Computed values

CoLa$_{3}$Ge$_{3}$ (C2/m, monoclinic) / r²SCAN / volume of the unit cell 685.7 Å³ / number of formula units Z 4
Al (aluminium) (R-3m, rhombohedral) / GGA-PBEsol / cell volume V (hexagonal axes) 146.6 Å³ / number of atoms in the cell 9 / volume per atom 16.29 Å³
WGaLaO$_{6}$ (R3, rhombohedral) / r²SCAN / cell volume V (hexagonal axes) 340.7 Å³ / number of atoms in the cell 27
Nb$_{2}$O$_{5}$ (diniobium pentoxide) (Pbam, orthorhombic) / GGA-PBEsol / conventional cell volume (14 atoms) 242.5 Å³
3C-carborundum / PBE+D4 / volume of the unit cell (8 atoms) 82.39 Å³ / volume per atom 10.30 Å³
Cu$_{2}$CaBaSi$_{2}$ (Pmm2, orthorhombic) / PET-MAD-S 1.6 (machine-learned potential) / unit-cell volume 136.5 Å³ / number of formula units Z 1
InGaAl2P4 (P1) / GFN1-xTB (tight binding) / unit-cell volume 181.9 Å³ / number of formula units Z 1 / volume per atom 22.74 Å³
KBiO(SO4) (P-1) / r²SCAN / unit cell volume 257.3 Å³ / number of formula units Z 2
Ba2Sc4Os2SnGe (P4/nmm) / r²SCAN / volume of the unit cell 506.8 Å³ / number of atoms in the cell 20
Mg2BeTe3 (Cc) / r²SCAN / volume of the conventional unit cell (Z = 4) 712.0 Å³
TiHf$_{2}$O$_{6}$ (P2$_{1}$/c, monoclinic) / r2SCAN0 / cell volume V (36 atoms) 394.2 Å³ / volume per atom 10.95 Å³
InAl$_{5}$N$_{6}$ (C2/m, monoclinic) / PET-OMAD-S (machine-learned potential) / volume of the conventional unit cell 216.6 Å³ / number of formula units Z 2
Hg4S2SeTe (I-42m) / vdW-DF3-opt2 / unit cell volume (16 atoms) 471.2 Å³
chalcopyrite AgGaSe2 (I-42d) / PET-MAD-S 1.6 (machine-learned potential) / cell volume V (Z = 4) 397.9 Å³
CO2 (P6222) / GGA-PBE / cell volume (9 atoms) 74.74 Å³ / volume per atom 8.304 Å³
RhSi$_{2}$ (Fm-3m, cubic) / HSE / unit cell volume (Z = 4) 177.5 Å³
Fr$_{6}$IBr$_{5}$ (C2/m, monoclinic) / r2SCAN+rVV10 / unit-cell volume (24 atoms) 1237 Å³
Rh$_{2}$Sc$_{3}$Y$_{2}$ (C2/c, monoclinic) / r²SCAN / volume of the unit cell (Z = 4) 645.4 Å³
Ag$_{3}$Mg$_{14}$Ca$_{2}$ (R-3m, rhombohedral) / GGA-PBEsol / unit cell volume (hexagonal axes, Z = 3) 1284 Å³ / volume per atom 22.52 Å³
HgSn2ZnO4 (P4mm) / rev-vdW-DF2 / unit cell volume 128.1 Å³ / number of formula units Z 1
Cu$_{3}$AsS$_{3}$Se (Aem2, orthorhombic) / r²SCAN / conventional cell volume (Z = 4) 604.3 Å³
NiPt$_{5}$Hf$_{2}$Si$_{8}$ (Pm, monoclinic) / r²SCAN / conventional cell volume (16 atoms) 252.6 Å³
HoSbTe (P4/nmm, tetragonal) / r2SCAN+rVV10 / unit cell volume (Z = 2) 165.4 Å³ / volume per atom 27.57 Å³
Co2Ni2Cu (Immm) / MACE-MPA-0 (machine-learned potential) / cell volume (Z = 2) 111.4 Å³ / volume per atom 11.14 Å³
Ga$_{2}$TlKI$_{4}$ (P2/m, monoclinic) / r2SCAN+rVV10 / volume of the conventional unit cell (8 atoms) 308.2 Å³
Li2Cr3Si3 (P63/mcm) / r²SCAN / unit cell volume (16 atoms) 206.7 Å³
ErGa6 (P4/nbm) / r²SCAN / unit cell volume 259.8 Å³ / number of atoms in the cell 14
GaCl$_{3}$ (gallium chloride) (C2/m, monoclinic) / HSE06+D3 / unit cell volume (16 atoms) 457.6 Å³
GaAl$_{3}$Sc$_{4}$ (Cm, monoclinic) / r²SCAN / unit cell volume 319.9 Å³ / number of formula units Z 2 / volume per atom 19.99 Å³
MnSnS2 (C2/m) / GGA-PBE / conventional cell volume (8 atoms) 166.8 Å³ / volume per atom 20.86 Å³
Na2ZnVO4 (P-6m2) / PW91 / unit cell volume 106.9 Å³ / number of atoms in the cell 8
Sr$_{3}$Si$_{2}$O$_{7}$ (I4/mmm, tetragonal) / GGA-PBEsol / volume of the unit cell (24 atoms) 263.5 Å³